Computed values

Q: What does DFT-r2SCAN give for intermetallic LiRuAl2 [Fm-3m]?
A: The formation energy from the elements is -0.5 eV per atom.

Q: What does DFT-r2SCAN give for BaSr2AlO4F [I4/mcm]?
A: The formation energy from the elements is -3.4 eV per atom.

Experimentally, Cs2TiBr6 (Fm-3m) has a formation enthalpy of -1553 kJ/mol, or -1.788 eV/atom.
Q: What does r²SCAN+rVV10 give for the cesium titanium bromide Cs2TiBr6 [Fm-3m]?
A: The formation energy from the elements is -1.8 eV per atom.

Q: What does r²SCAN+rVV10 give for ScB3O6 [Ibam]?
A: The formation energy from the elements is -2.9 eV per atom.

Q: What does r²SCAN+rVV10 give for the cesium rubidium chromium bromide CsRbCr2Br6 [Cc]?
A: The formation energy from the elements is -1.4 eV per atom.

In experiments on K2SO4 (II, Pnma), the formation enthalpy is -342.66 kcal/mol, or -2.1227 eV/atom (298 K).
Q: What does DFT-r2SCAN give for K2SO4 [Fd-3m]?
A: The formation energy from the elements is -1.9 eV per atom.

Task: estimate the DFT-r2SCAN result for the iron rhodium nitride Fe3RhN4 [I-42m].
Answer: formation energy from the elements 0.1 eV per atom

Q: What does r²SCAN+rVV10 give for Ca2H3Br [P-3m1]?
A: The formation energy from the elements is -1.1 eV per atom.

Q: What does DFT-PBEsol give for LiSc3O4 [Pm-3m]?
A: The formation energy from the elements is -3.1 eV per atom.

Task: estimate the DFT-r2SCAN result for the zirconium tin boride Zr2SnB2 [P-6m2].
Answer: formation energy from the elements -0.9 eV per atom

Task: estimate the DFT-PBEsol result for intermetallic W7Ta [Pm-3].
Answer: formation energy from the elements 0.1 eV per atom

Task: estimate the DFT-r2SCAN result for AgP8I [P21/m].
Answer: formation energy from the elements -0.1 eV per atom

Q: What does PET-OMAD-S (machine-learned potential) give for intermetallic IrRh3Al4 [Im-3m]?
A: The formation energy from the elements is -1.1 eV per atom.

Task: estimate the DFT-r2SCAN result for YScIn2N4 [P4mm].
Answer: formation energy from the elements -1.0 eV per atom

Task: estimate the r²SCAN+U result for BiMnO(AsO4) [P-1].
Answer: formation energy from the elements -1.7 eV per atom

Q: What does DFT-r2SCAN give for the lithium lanthanum arsenide Li3LaAs2 [P-3m1]?
A: The formation energy from the elements is -1.2 eV per atom.

Q: What does DFT-PBE give for intermetallic Ta2WRu [P4/mmm]?
A: The formation energy from the elements is -0.3 eV per atom.

Q: What does PET-OMAD-S (machine-learned potential) give for the hafnium titanium carbide Hf2TiC3 [P-3m1]?
A: The formation energy from the elements is -0.9 eV per atom.

Task: estimate the r²SCAN+D4 result for (PH3I2)(PI2Cl) [P1].
Answer: formation energy from the elements -0.2 eV per atom

Q: What does DFT-r2SCAN give for BaAcTl2 [Amm2]?
A: The formation energy from the elements is -0.5 eV per atom.

Experimentally, KN3 (I4/mcm) has a formation enthalpy of -0.33 kcal/mol.
Q: What does DFT-HSE06 give for tetragonal KN3 [I4/mcm]?
A: The formation energy from the elements is -0.1 eV per atom.

Q: What does r²SCAN+rVV10 give for the cesium chromium oxide Cs3Cr4O12 [R3]?
A: The formation energy from the elements is -2.0 eV per atom.

Task: estimate the r²SCAN+rVV10 result for the rubidium silver phosphide Rb2AgP [Cmcm].
Answer: formation energy from the elements -0.4 eV per atom

Task: estimate the MS2 result for the magnesium zinc oxide MgZn2O3 [I-4m2] (remark: doubtful: it includes the strain energy of another functional's geometry).
Answer: formation energy from the elements -1.8 eV per atom